DFT results

Formula & Symmetry & Case & Theory & DOS within ~0.4 eV of EF [states/eV per atom] \\
\hline
orthorhombic Sc9Hf2Zr & Immm & -1.5% uniaxial strain parallel to [010] & rev-vdW-DF2 & 1.573 \\
tetragonal Y2Zn2In & P4/mbm & yttrium-site scandium, 1 out of 12 & DFT-PBEsol & 0.755 \\